First-principles data

## wurtzite BeTe
r2SCAN+rVV10 results
unit-cell volume (Z = 2): 90.20 Å³
volume per atom: 22.55 Å³

## BrDyHI [R3m]
r2SCAN+rVV10 results
volume of the conventional unit cell (hexagonal axes): 289.1 Å³
number of formula units Z: 3

## Ag2O5SbSc [Imm2]
r2SCAN+rVV10 results
unit cell volume (Z = 12): 1433 Å³
volume per atom: 13.27 Å³

## chalcopyrite AgAlS2
LDA results
volume of the unit cell: 321.5 Å³
number of formula units Z: 4

## inverse spinel Mg2O4Sn [Imma]
rigid-ion Morse (force field) results
cell volume (Z = 4): 325.7 Å³

## Ba2NpO6Sr [P21/c]
r2SCAN results
unit cell volume (20 atoms): 344.4 Å³

## I3Rb [Pnma]
HSE06 results
unit cell volume: 763.7 Å³
number of atoms in the cell: 16
volume per atom: 47.73 Å³

## Hg4MgSeTe4 [I-4]
PBE results
volume of the unit cell (20 atoms): 700.0 Å³

## K2SiCl6 [Fm-3m]
r2SCAN+rVV10 results
unit cell volume: 866.9 Å³
number of atoms in the cell: 36

## GaLaO3 [Imma]
PBE results
volume of the conventional unit cell: 243.8 Å³
number of formula units Z: 4

## Sb4AlGaN3P3 [P3m1]
PET-OMat-S (machine-learned potential) results
cell volume V (24 atoms): 570.1 Å³

## Mg3Zr [Pm-3m]
r2SCAN results
cell volume V: 88.48 Å³
number of atoms in the cell: 4
volume per atom: 22.12 Å³